When Al2Zr3P8O24F10 in P-1, No. 2 is calculated with r²SCAN+rVV10, the theoretical density is 3.09 g/cm3, the energy above the convex hull of competing phases is 26 meV/atom and the cohesive energy (E_coh) is 5.78 eV/atom.